Simulation summary

* BaTa2O6 (#12): HSE06+BSE binding energy of the lowest direct exciton 1.042 eV, energy of the lowest bright exciton 5.086 eV, refractive index at 589 nm with excitons 2.029
* C7H7LiO4 (P21/c), Cl on O's site, site 4e at 0.07 0.14 0.79: r2SCAN+rVV10 with HSE06 band edges (remark: further charges may be stable) transition level above valence band (+1/0) 3.36 eV, transition level below conduction band (+1/0) 0.90 eV
* Na4Sc3CrTe8 (#166): r2SCAN+rVV10 field gradient Vzz (Sc) 0.48 ×10²¹ V/m², field gradient's asymmetry (Sc) 0.30, quadrupole coupling size (Sc) 2.57 MHz, highest NQR line (Sc) 0.545 MHz, field gradient Vzz (Cr) -0.40 ×10²¹ V/m², field gradient's asymmetry (Cr) 0.07
* Nb3WFe2 (#123), FM spin arrangement: DFT (PBEsol) net moment 0.26 μB/atom
* ScZrS2 (#194): DFT (PBEsol) bulk modulus 128 GPa
* FrNi(CO3)2 (#148): r2SCAN+U magnetisation 0.081 T, spin polarisation at Fermi level 100 %
* Ag2CdSiSeS3 (Cm): r2SCAN+SOC valence spin splitting 21 meV, conduction spin splitting 1 meV, conduction spin splitting coefficient α 0.12 eV Å
* chalcopyrite ZnSnP2, point defect V_P: r2SCAN with HSE06 band edges zero phonon line (hole capture at charge -1) 0.93 eV, relaxation energy (hole capture at charge -1) 0.19 eV, mean phonon energy (hole capture at charge -1) 22 meV, lower bound on the Huang Rhys factor (hole capture at charge -1) 8.6, classical barrier to nonradiative capture (hole capture at charge -1) 0.72 eV, emission peak if radiative (hole capture at charge -1) 0.74 eV
* Ba4Zn3Ge5 (#187): r2SCAN meta-GGA states at the Fermi level per eV per atom of its element (Ba 5d) 0.24, states at the Fermi level per eV per atom of its element (Zn 3d) 0.007, states at the Fermi level per eV per atom of its element (Ge 4s) 0.040, states at the Fermi level per eV per atom of its element (Ge 4p) 0.30
* FeAl3 (#136), electron transport: r2SCAN+SOC (remark: The undoped crystal's own electrons and holes change the coefficient by 10 μV/K or more up to 10¹⁸ per cm³ at 300 K, up to 10²⁰ at 600 K and up to 10²⁰ at 900 K, and the second set's often at heavier doping and lower temperature too. Those values, of which some even have their sign reversed, hang on the gap, and on giving electrons and holes the same relaxation time. HSE06 gives these bands a gap of 0.65 eV) Seebeck coefficient at 300 K (doping 1e+18 per cm³) -460 μV/K, Seebeck coefficient at 300 K (doping 1e+19 per cm³) -364 μV/K, Seebeck coefficient at 300 K (doping 1e+20 per cm³) -178 μV/K, Seebeck coefficient at 300 K (doping 1e+21 per cm³) -66 μV/K
* MoCr8 (I4/mmm): r2SCAN meta-GGA nearest neighbours (Cr–Cr) 2.56 Å, nearest neighbours (Mo–Cr) 2.59 Å
* TiIr6Rh (#225): r2SCAN meta-GGA phonon-limited resistivity at 300 K 9.7 μΩ cm